compound & symmetry & functional & result \\
\hline
ZrRu$_{2}$ & Fd$\bar{3}$m & r2SCAN meta-GGA & distance to the convex hull 114 meV/atom; E$_{coh}$ 6.46 eV atom⁻¹; DOS at the Fermi level 1.17 per eV per atom; unenhanced Sommerfeld coefficient γ 8.31 mJ/(mol K²); ρ 9.91 g/cm3 \\
CaYSc$_{2}$Se$_{4}$ & P2/m & r2SCAN meta-GGA & distance to the convex hull 42 meV/atom; E$_{coh}$ 5.01 eV atom⁻¹; DOS at the Fermi level 0.53 per eV per atom; unenhanced Sommerfeld coefficient γ 10.08 mJ/(mol K²); ρ 4.95 g/cm3 \\
Pb$_{2}$SbBr & R$\bar{3}$m & r²SCAN+rVV10 & distance to the convex hull 0.0 meV/atom; E$_{coh}$ 3.05 eV atom⁻¹; DOS at the Fermi level 0.002 per eV per atom; unenhanced Sommerfeld coefficient γ 0.020 mJ/(mol K²); ρ 7.74 g/cm3; formation energy with SOC -0.372 eV atom⁻¹ \\
ScTi$_{2}$Ir$_{2}$ & Cmcm & r2SCAN meta-GGA & distance to the convex hull 95 meV/atom; E$_{coh}$ 6.35 eV atom⁻¹; DOS at the Fermi level 0.55 per eV per atom; unenhanced Sommerfeld coefficient γ 6.50 mJ/(mol K²); ρ 10.89 g/cm3; formation energy with SOC -0.815 eV atom⁻¹ \\
Y$_{3}$Mg$_{3}$PtCu$_{2}$ & P$\bar{6}$2m & r2SCAN meta-GGA & distance to the convex hull 26 meV/atom; E$_{coh}$ 3.89 eV atom⁻¹; DOS at the Fermi level 0.96 per eV per atom; unenhanced Sommerfeld coefficient γ 20.25 mJ/(mol K²); ρ 5.70 g/cm3; formation energy with SOC -0.445 eV atom⁻¹ \\
SrRh$_{2}$Si$_{2}$ & I4/mmm & r2SCAN meta-GGA & distance to the convex hull 0.0 meV/atom; E$_{coh}$ 5.39 eV atom⁻¹; DOS at the Fermi level 0.26 per eV per atom; unenhanced Sommerfeld coefficient γ 3.10 mJ/(mol K²); ρ 6.46 g/cm3 \\
NbVAl$_{2}$ & P4/mmm & r2SCAN meta-GGA & distance to the convex hull 76 meV/atom; E$_{coh}$ 4.90 eV atom⁻¹; DOS at the Fermi level 0.35 per eV per atom; unenhanced Sommerfeld coefficient γ 3.32 mJ/(mol K²); ρ 5.27 g/cm3 \\
Pd$_{16}$B$_{3}$ & C2/c & r2SCAN meta-GGA & distance to the convex hull 0.0 meV/atom; E$_{coh}$ 4.65 eV atom⁻¹; DOS at the Fermi level 0.33 per eV per atom; unenhanced Sommerfeld coefficient γ 14.8 mJ/(mol K²); ρ 10.91 g/cm3 \\